Calculated properties

formula; symmetry; method; hole mass (harmonic mean over directions) [m_e]
Li2LaAlTe4; P2/m; mTASK; 0.483